* In2GaP3 [P3m1], -1.5% biaxial strain in the (0001) plane: vdW-DF2 energy relative to the unstrained cell 4.472 meV/atom, mean in-plane stress, positive in tension -1.818 GPa